Computed values

barium zinc antimonide BaZnSb₂ [P4/nmm] by MS-B86bl (remark: doubtful: it includes the strain energy of another functional's geometry) => formation energy -0.63 eV atom⁻¹